First-principles data

DFT-r2SCAN predicts that monoclinic K₃Cr₁₁S₁₈ [#12] has a bulk elastic modulus of 60 GPa. DFT-r2SCAN predicts that tetragonal TaGe₂ [#139] has a bulk elastic modulus of 162 GPa. SevenNet-l3i5 (machine-learned potential) gives trigonal PbRe₂O₆ [#162] a bulk elastic modulus of 69 GPa. DFT-r2SCAN predicts that rhombohedral Sc₄PdPt₂Zn [#166] has a bulk elastic modulus of 126 GPa. DFT-r2SCAN gives rhombohedral LuHfN₂ [#166] a bulk elastic modulus of 236 GPa. r²SCAN+rVV10 predicts that rhombohedral La₇Br₁₂Cl [#148] has a bulk elastic modulus of 28 GPa. PET-OMAD-S (machine-learned potential) predicts that rhombohedral Pb₅C₂Ge₃ [#160] has a bulk elastic modulus of 49 GPa. PET-OMat-S (machine-learned potential) gives rhombohedral MgMnIn₄Se₈ [#160] a bulk elastic modulus of 50 GPa. DFT-r2SCAN predicts that Sr4In3Al [Pmm2] has a bulk elastic modulus of 29 GPa. DFT-r2SCAN predicts that monoclinic Na₂SrMg(PO₄)₂ [#15] has a bulk elastic modulus of 90 GPa. r²SCAN+U gives Fe5O8 [C2/m] a bulk elastic modulus of 145 GPa. DFT-r2SCAN gives tetragonal Ca₂Rh₄Ge₃Sb [#115] a bulk elastic modulus of 123 GPa.